Computed values

CaGaSiN3 in Cc, B on Si's site; derived from HSE06, and from the study of a defect (r²SCAN, against HSE06's band edges); energy distance of the dopant acceptor level from the valence or conduction band edge, whichever is closer 1.23 eV